Computed values

CsGaTe2 (C2/c) by r2SCAN, of the electrons alone, at long wavelengths → birefringence 0.335, refractive index 2.287
LiZnBO3 (P-1) by r2SCAN, of the electrons alone → birefringence 0.071, refractive index 1.726
Hg3(SeO4)(TeO3)2 (P21) by r2SCAN, of the electrons alone, at long wavelengths → birefringence 0.181, refractive index 2.154
rhenium ditelluride (F-43m) by r2SCAN, of the electrons alone, at long wavelengths → birefringence 0.000, refractive index 4.393